CaLaON in R3m
functional: r²SCAN
hole mass (in the ab plane): 6.3 m_e
hole mass (along c): 24 m_e

monoclinic Cs3HClF in P21/m
functional: r2SCAN+rVV10
hole mass (along b): 6.7 m_e